crystal & space group & method & result \\
\hline
Ni5 Ta2 & Ibam & DFT-r2SCAN & ε″ (interband, 0.5 eV) 64; ε″ (interband, 0.75 eV) 48; ε″ (interband, 1 eV) 49; ε″ (interband, 1.25 eV) 43; ε″ (interband, 1.5 eV) 37; ε″ (interband, 2 eV) 32 \\
Pt6 Sc5 Y1 & Cmmm & DFT-r2SCAN & ε″ (interband, 3 eV) 3.1; ε″ (interband, 5 eV) 18 \\
Al9 Ca1 Rh2 & P6/mmm & DFT-r2SCAN & ε″ (interband, 3 eV) 20; ε″ (interband, 5 eV) 6.5 \\
CuAl2-type Fe$_2$B & - & DFT-r2SCAN & ε″ (interband, 3 eV) 19; ε″ (interband, 5 eV) 8.0 \\
Mg3Zn2 & P42/mnm & DFT-r2SCAN & ε″ (interband, 3 eV) 6.0; ε″ (interband, 5 eV) 1.2 \\
NbPd4Zn5 & P4/mmm & DFT-r2SCAN & ε″ (interband, 0.5 eV) 69; ε″ (interband, 0.75 eV) 65; ε″ (interband, 1 eV) 41; ε″ (interband, 1.25 eV) 27; ε″ (interband, 1.5 eV) 22; ε″ (interband, 2 eV) 15 \\
Ga3 Pd2 Sr3 & Cmcm & DFT-r2SCAN & ε″ (interband, 3 eV) 6.8; ε″ (interband, 5 eV) 3.7 \\
Bi1 Zr8 & I4/mmm & DFT-r2SCAN & ε″ (interband, 0.5 eV) 99; ε″ (interband, 0.75 eV) 68; ε″ (interband, 1 eV) 53; ε″ (interband, 1.25 eV) 37; ε″ (interband, 1.5 eV) 28; ε″ (interband, 2 eV) 23 \\
Pr1 Ru1 Si2 & P2$_1$/m & DFT-r2SCAN & ε″ (interband, 0.5 eV) 34; ε″ (interband, 0.75 eV) 29; ε″ (interband, 1 eV) 17; ε″ (interband, 1.25 eV) 17; ε″ (interband, 1.5 eV) 16; ε″ (interband, 2 eV) 14 \\
Cu5 Y1 Zn7 & Imm2 & DFT-r2SCAN & ε″ (interband, 0.5 eV) 167; ε″ (interband, 0.75 eV) 80; ε″ (interband, 1 eV) 49; ε″ (interband, 1.25 eV) 25; ε″ (interband, 1.5 eV) 18; ε″ (interband, 2 eV) 13 \\
Au4 Cu2 La3 & C2/m & DFT-r2SCAN & ε″ (interband, 3 eV) 7.1; ε″ (interband, 5 eV) 6.7 \\
Al3 Au1 Rh2 Zr3 & P$\bar{6}$2m & DFT-r2SCAN & ε″ (interband, 0.5 eV) 9.9; ε″ (interband, 0.75 eV) 14; ε″ (interband, 1 eV) 38; ε″ (interband, 1.25 eV) 37; ε″ (interband, 1.5 eV) 40; ε″ (interband, 2 eV) 25 \\